First-principles data

crystal  symmetry  functional  out-of-plane distance between a layer's outermost nuclei [Å]  bulk layer spacing d [Å]  closest atomic contact between neighboring layers [Å]
TiMoBi  Cmcm  r2SCAN+rVV10  7.88  11.60  3.91